According to r2SCAN+rVV10, MgMnTe2 in P-4m2 has an occupation n_3d per Mn atom of 5.4, a centroid of the occupied Mn 3d PDOS (E_VBM = 0) of -2.55 eV, an occupation n_5s per Te atom of 1.8, a centroid of the occupied Te 5s PDOS (E_VBM = 0) of -10.20 eV, an occupation n_5p per Te atom of 5.2 and a centroid of the occupied Te 5p PDOS (E_VBM = 0) of -1.73 eV.
At the r2SCAN+rVV10 level, trigonal Te shows an occupation n_5s per Te atom of 1.9, a centroid of the occupied Te 5s PDOS (E_VBM = 0) of -11.45 eV, an occupation n_5p per Te atom of 4.0 and a centroid of the occupied Te 5p PDOS (E_VBM = 0) of -3.14 eV.
According to r2SCAN+rVV10, Cs2Ag2PdBr6 in C2/m has an occupation n_5p per Cs atom of 6.0, a centroid of the occupied Cs 5p PDOS (E_VBM = 0) of -7.20 eV, an occupation n_4d per Ag atom of 9.9, a centroid of the occupied Ag 4d PDOS (E_VBM = 0) of -2.42 eV, an occupation n_4d per Pd atom of 8.9 and a centroid of the occupied Pd 4d PDOS (E_VBM = 0) of -2.00 eV.
According to r2SCAN meta-GGA, In3PtIrTi3 in P-6 has an occupation n_3d per Ti atom of 2.9, an occupied Ti 3d band center relative to the Fermi level of -2.18 eV, an occupation n_5d per Ir atom of 7.9, an occupied Ir 5d band center relative to the Fermi level of -3.53 eV, an occupation n_5d per Pt atom of 8.9 and an occupied Pt 5d band center relative to the Fermi level of -4.11 eV.
According to r2SCAN meta-GGA, Ti3MgLa2Ca2O12 in P21/c has an occupation n_2p per O atom of 5.0 and a centroid of the occupied O 2p PDOS (E_VBM = 0) of -2.19 eV.
According to r2SCAN meta-GGA, PtFeZr4 in I422 has an occupation n_4d per Zr atom of 3.1, an occupied Zr 4d band center relative to the Fermi level of -1.55 eV, an occupation n_3d per Fe atom of 6.7, an occupied Fe 3d band center relative to the Fermi level of -2.66 eV, an occupation n_5d per Pt atom of 8.8 and an occupied Pt 5d band center relative to the Fermi level of -4.42 eV.
According to r2SCAN+rVV10, UTl2RbCl8 in P2/m has an occupation n_5f per U atom of 2.7, a centroid of the occupied U 5f PDOS (E_VBM = 0) of -1.66 eV, an occupation n_3p per Cl atom of 5.3 and a centroid of the occupied Cl 3p PDOS (E_VBM = 0) of -2.37 eV.
According to r2SCAN meta-GGA, Fe2BaH6 in P6/mmm has an occupation n_5p per Ba atom of 6.0, an occupied Ba 5p band center relative to the Fermi level of -13.32 eV, an occupation n_3d per Fe atom of 6.7, an occupied Fe 3d band center relative to the Fermi level of -2.76 eV, an occupation n_1s per H atom of 1.3 and an occupied H 1s band center relative to the Fermi level of -5.13 eV.
At the r2SCAN meta-GGA level, Mn in C2/m shows an occupation n_3d per Mn atom of 5.6 and an occupied Mn 3d band center relative to the Fermi level of -3.45 eV.
At the r2SCAN meta-GGA level, GaPtRh6 in C2/m shows an occupation n_4d per Rh atom of 8.2, an occupied Rh 4d band center relative to the Fermi level of -2.93 eV, an occupation n_5d per Pt atom of 8.8, an occupied Pt 5d band center relative to the Fermi level of -3.86 eV, an occupation n_4s per Ga atom of 1.1 and an occupied Ga 4s band center relative to the Fermi level of -7.63 eV.
At the r2SCAN meta-GGA level, CuNi3 in Pmm2 shows an occupation n_3d per Ni atom of 8.8, an occupied Ni 3d band center relative to the Fermi level of -2.10 eV, an occupation n_3d per Cu atom of 9.8 and an occupied Cu 3d band center relative to the Fermi level of -3.04 eV.
At the r2SCAN meta-GGA level, Pd2CoSe4 in C2/m shows an occupation n_3d per Co atom of 7.8, an occupied Co 3d band center relative to the Fermi level of -1.78 eV, an occupation n_4d per Pd atom of 8.9, an occupied Pd 4d band center relative to the Fermi level of -3.54 eV, an occupation n_4p per Se atom of 4.4 and an occupied Se 4p band center relative to the Fermi level of -3.95 eV.
According to r2SCAN meta-GGA, HfCdSiO5 in C2/c has an occupation n_4d per Cd atom of 9.9, a centroid of the occupied Cd 4d PDOS (E_VBM = 0) of -6.35 eV, an occupation n_5d per Hf atom of 1.7, a centroid of the occupied Hf 5d PDOS (E_VBM = 0) of -3.16 eV, an occupation n_3p per Si atom of 0.9 and a centroid of the occupied Si 3p PDOS (E_VBM = 0) of -3.86 eV.
According to r2SCAN meta-GGA, AlPdSr in Pbcm has an occupation n_4d per Pd atom of 9.5, an occupied Pd 4d band center relative to the Fermi level of -3.46 eV, an occupation n_3p per Al atom of 2.5 and an occupied Al 3p band center relative to the Fermi level of -2.58 eV.
According to r2SCAN+U, PbMoP2O8 in C2/c has an occupation n_3p per P atom of 1.0, a centroid of the occupied P 3p PDOS (E_VBM = 0) of -6.31 eV, an occupation n_2p per O atom of 4.9 and a centroid of the occupied O 2p PDOS (E_VBM = 0) of -4.20 eV.
At the r2SCAN meta-GGA level, InCuCoSc in F-43m shows an occupation n_3d per Sc atom of 2.0, an occupied Sc 3d band center relative to the Fermi level of -2.01 eV, an occupation n_3d per Co atom of 7.8, an occupied Co 3d band center relative to the Fermi level of -2.28 eV, an occupation n_3d per Cu atom of 9.7 and an occupied Cu 3d band center relative to the Fermi level of -3.41 eV.